DFT results

Compound  Space group  Method  Density [g/cm^3]  Cohesive energy (E_coh) [eV per atom]
La3NiO4  P4/mmm  DFT (r2SCAN)  5.63  6.26